Formula, Symmetry, Method, Result
NaInCl2, Cm, r2SCAN+rVV10, cell volume V 633.6 Å³; number of atoms in the cell 24
LiH2N, Fddd, revPBE+D3(BJ), cell volume V (Z = 16) 461.0 Å³
BaSbAsO6, P312, r²SCAN, unit cell volume 132.2 Å³; number of formula units Z 1
SrLaAg2Sb2, P-3m1, DFT-LDA, unit-cell volume (6 atoms) 155.9 Å³
ScGaNb2O8, P-1, GGA-PBEsol, cell volume V (Z = 2) 265.5 Å³
Cu3Ti-type Cu₃Sn, -, r²SCAN, cell volume V (8 atoms) 112.2 Å³
hexagonal Sc-Pd-In compound ScPdIn, P-62m, r²SCAN, unit cell volume (Z = 3) 174.2 Å³; volume per atom 19.36 Å³
spinel manganous ferrite, -, r2SCAN+U, volume of the unit cell 621.0 Å³; number of atoms in the cell 56
CrPd2Cu6, C2/m, GGA-PBEsol, volume of the conventional unit cell (Z = 2) 222.5 Å³; volume per atom 12.36 Å³
rhombohedral Zn₃AlPS₃, R3m, r²SCAN, cell volume V (hexagonal axes) 475.7 Å³; number of formula units Z 3; volume per atom 19.82 Å³
SrTiIrGa, F-43m, SCAN, volume of the conventional unit cell 283.0 Å³; number of formula units Z 4
WMoC2, Pmm2, r²SCAN, unit cell volume 41.52 Å³; number of atoms in the cell 4